First-principles data

## Ba$_{2}$S$_{3}$Sr (P$\bar{3}$m1, No. 164)
rev-vdW-DF2 results
volume of the unit cell (Z = 1): 188.5 Å³

## gray arsenic
rev-vdW-DF2 results
volume of the unit cell (hexagonal axes, 6 atoms): 131.5 Å³

## Ga$_{5}$InTe$_{6}$ (Cm, No. 8)
PBE+D3(BJ) results
unit cell volume (24 atoms): 737.5 Å³

## La$_{4}$Mn$_{3}$NiO$_{12}$ (P$\bar{1}$, No. 2)
r2SCAN+rVV10 results
cell volume V: 232.8 Å³
number of atoms in the cell: 20

## GeP$_{4}$Si$_{2}$ (P2$_{1}$/m, No. 11)
r2SCAN results
unit-cell volume (14 atoms): 309.3 Å³

## Cs2ThSb2 (Ibam)
r2SCAN+rVV10 results
unit cell volume: 1052 Å³
number of formula units Z: 4

## F$_{7}$Fr$_{3}$Rh (P4/mbm, No. 127)
r2SCAN results
unit cell volume (22 atoms): 474.1 Å³

## Sc3LuN (Pm-3m)
PBEsol results
cell volume: 94.55 Å³
number of formula units Z: 1

## Hf$_{3}$P$_{2}$SSe$_{2}$ (Amm2, No. 38)
PBE results
conventional cell volume (Z = 2): 325.8 Å³

## AuBa$_{2}$Sb (R$\bar{3}$m, No. 166)
HSE06 results
cell volume V (hexagonal axes): 425.2 Å³
number of formula units Z: 3

## GaITe (Pna2$_{1}$, No. 33)
rev-vdW-DF2 results
volume of the conventional unit cell: 434.3 Å³
number of atoms in the cell: 12

## GaInN$_{2}$ (P$\bar{4}$m2, No. 115)
PET-OMat-S (machine-learned potential) results
cell volume: 55.25 Å³
number of atoms in the cell: 4